Calculated properties

Mn2O3 (R-3) was studied in r2SCAN+U shifted to the HSE06 gap, where its RI (long-wavelength limit) equals 2.60, its high-frequency dielectric constant ε_∞ equals 6.75, its n(589 nm) equals 3.01, its static electronic birefringence equals 0.026, its birefringence at 589 nm equals 0.013 and its direct absorption edge (α = 1 μm⁻¹) equals 2.34 eV. In the lab, Mn2O3 (phase not stated) shows a refractive index of 2.35.

A Va_Cl^{×} center (next to 3 Cd) in a sheet of Cd2MgCl6 (27-atom simulation cell) was studied in GGA-PBEsol (remark: doubtful), where its E_vac − E_CBM equals 4.90 eV.

monoclinic VLiK2O4 (C2/m, No. 12) was studied in r²SCAN, where its electron DOS effective mass equals 12 m_0, its conduction band effective density of states N_c at 300 K equals 1.1e+21 cm⁻³, its E_CB2 − E_CB1 equals 0.00 eV, its m_h* equals 12 m_0, its hole density-of-states effective mass equals 10 m_0 and its effective density of states for holes at T = 300 K equals 8.2e+20 cm⁻³.

Within HSE, Li_Ga-Sn_Ga in GaN is found to have a spin magnetic moment in the 0 charge state of 1 μ_B and a spin magnetic moment in the -1 charge state of 0 μ_B.

TiWO2 (Pmn21) was studied in r²SCAN, where its energy above the lowest-energy combination of other phases equals 236 meV/atom and its density of states at the Fermi energy equals 0.37 per eV per atom.

Within r²SCAN, LiCd2GaTe4 (I-42m) is found to have a static dielectric constant κ of 10.0.

Within r²SCAN, Zn2TeF8 (C2/m) is found to have a second-order elastic constant C11 of 119 GPa, a second-order elastic constant C12 of 45.6 GPa, a second-order elastic constant C13 of 55.4 GPa, a second-order elastic constant C22 of 154 GPa, a second-order elastic constant C23 of 46.0 GPa and a second-order elastic constant C33 of 99.7 GPa.

CeMg2Si2-type Pd2BaAs2 was studied in r²SCAN, where its number of electrons in occupied 4p states per As atom equals 3.8 and its occupied As 4p band center relative to the Fermi level equals -3.29 eV.

tetragonal NiCoTi6 (I4/mmm, No. 139) was studied in r²SCAN, where its ρ × λ (worst axis) equals 25.0 ×10⁻¹⁶ Ω m².

Within r2SCAN+rVV10, LiTl2NpSe4 (P2/m) is found to have an electron DOS effective mass of 1.3 m_0, a conduction band effective density of states N_c at 300 K of 3.8e+19 cm⁻³, a separation between the lowest conduction band and the next one of the same spin of 0.12 eV, a m_h* of 2.4 m_0, a hole density-of-states effective mass of 6.4 m_0 and an effective density of states for holes at T = 300 K of 4.1e+20 cm⁻³.

CoNi2CuSn4 (P3m1) (+3.38% shear strain between [0001] and [11-20]) was studied in DFT-LDA, where its DOS within ~0.2 eV of E_F equals 0.573 states/eV per atom, its strain energy E_s equals 5.294 meV/atom and its shear stress equals 3.050 GPa.

SiGe(110) covered by potassium magnesium fluoride (110) was studied in r2SCAN+rVV10, where its work per unit area to separate the interface into two free surfaces equals 0.93 J m⁻², its smallest cross-interface atomic separation equals 1.82 Å and its interface dipole Δ equals -1.94 eV.

arsenopyrite-type RuSbS was studied in r²SCAN, where its bulk/shear modulus ratio equals 1.47, its longitudinal sound velocity equals 5.97 km s⁻¹, its transverse speed of sound equals 3.56 km s⁻¹, its average elastic wave velocity v_m equals 3.95 km s⁻¹, its characteristic Debye temperature Θ equals 444 K and its minimum phonon thermal conductivity equals 1.0 W/m-K.

Within HSE, rhombohedral HgP (R-3m, No. 166) is found to have a calculated energy gap of 0.16 eV.

Within HSE06 + SOC, holes in Ba3Nb2O2(PO4)4 (P-1) is found to have a (PF/τ)_max (300 K) of 5.1 ×10¹⁰ W/(m K² s) and a (PF/τ)_max (600 K) of 6.4 ×10¹⁰ W/(m K² s).

Within r2SCAN+rVV10, an excess electron self-trapped as a small polaron in monoclinic C6H2PO2F5 (P21, No. 4) is found to have a trapping energy E_trap of 0.84 eV, a level position below the CBM of 2.02 eV, a distortion energy E_dist of 1.18 eV and an activation energy for hopping of 0.45 eV.

hexagonal Os3ScB2 (P6/mmm, No. 191) was studied in r²SCAN, where its volume per atom equals 12.8 Å^3/atom.

Within r2SCAN+rVV10, KMgI2Cl (P21/m) is found to have a volume per atom of 33.7 Å^3/atom.

HfGe2 (Cmcm) (-1.5% uniaxial strain along [100]) was studied in PET-OMAD-S (machine-learned potential), where its strain energy E_s equals 1.553 meV/atom and its uniaxial stress (tension positive) equals -1.921 GPa.

Within r²SCAN, orthorhombic Hg2Mn2MgTe5 (Imm2, No. 44) (remark: not the ground state; without LO-TO splitting) is found to have a maximum zone-center phonon frequency (no LO-TO splitting) of 268 1/cm.

Within HSE, monoclinic Sn3MoS4Se4 (Pm, No. 6) is found to have a calculated energy gap of 0.00 eV.

hexagonal GaCoTh(11-21) (P-62m, No. 189) (terminated by 2 Co over 2 Th) was studied in r²SCAN, where its WF equals 3.28 eV.

Within HSE, trigonal ordered Ga0.625In0.375P (P3m1, No. 156) is found to have a calculated energy gap of 1.51 eV.

trigonal Al18ScN17 (P3m1, No. 156) was studied in r²SCAN, where its ΔR between polarizations at 555 nm equals 14 points.

orthorhombic RuV2Ge (Ama2, No. 40) was studied in r²SCAN, where its number of electrons in occupied 4p states per Ge atom equals 3.1 and its occupied Ge 4p band center relative to the Fermi level equals -4.46 eV.

BaSr2WN4 (Pmn21) was studied in r²SCAN, where its number of electrons in occupied 5p states per Ba atom equals 5.9, its band center ε_5p − E_VBM of occupied Ba states equals -12.03 eV, its number of electrons in occupied 5d states per W atom equals 3.8, its band center ε_5d − E_VBM of occupied W states equals -3.06 eV, its number of electrons in occupied 2p states per N atom equals 4.5 and its band center ε_2p − E_VBM of occupied N states equals -1.72 eV.

Within r²SCAN, a Tl_La center in La2O3 glass (site average, E_F = 0 at the VBM, chemical potentials from bulk hcp Tl and dhcp La) (remark: the same calculation in HSE06 failed its lab check; a learned potential made the glass) is found to have a formation energy in charge state +1 of 7.13 eV, a formation energy in charge state 0 of 7.21 eV, a formation energy in charge state -1 of 9.00 eV and a formation energy in charge state -2 of 9.95 eV.

Within r²SCAN, orthorhombic Pd9Hf5P7 (Amm2, No. 38) is found to have a second-order elastic constant C44 of 48.1 GPa, a second-order elastic constant C55 of 71.8 GPa and a second-order elastic constant C66 of 73.7 GPa.

Within SevenNet-l3i5 (machine-learned potential), ScAg5As (P4/mmm) (-1% biaxial strain in the (001) plane) is found to have a volume per atom of 19.8 Å^3/atom.

Within GW (G₀W₀@HSE06), K substituting for Na in NaLiZnO2 (P3m1) (1 in 9) is found to have a calculated widest DOS gap near the Fermi level E_F of 4.262 eV and a calculated E_LUMO − E_HOMO of 4.262 eV.

tetragonal AuBa7Sb2O2 (I4/mmm, No. 139) was studied in r2SCAN+rVV10, where its V_zz at the Sb nucleus equals -6.01 ×10²¹ V/m², its η_Q(Sb) equals 0.09, its modulus of the antimony nuclear quadrupole coupling e²Qq/h equals 78.9 MHz, its max. NQR freq. (Sb) equals 23.6 MHz, its V_zz at the O nucleus equals 2.65 ×10²¹ V/m² and its η_Q(O) equals 0.02.

Within r²SCAN, Sn substituting for Nb (3-fold site) in Nb2CuCS2 (P3m1) (1 in 8) is found to have a substitution energy of 4.99 eV.